Simulation summary

hybrid DFT (HSE06) run on Li2KICl2 (No. 121), using the Li2TlICl2 cell parameters finished: theoretical direct band gap = 5.611 eV
DFT (r2SCAN) run on NbVO5 (No. 7) finished: heat of formation = -2.59 eV/atom